Calculated properties

crystal; space group; method; unit cell volume (8 atoms) [Å³]
NaLa2TlTe4; P2/m; DFT-r2SCAN; 295.7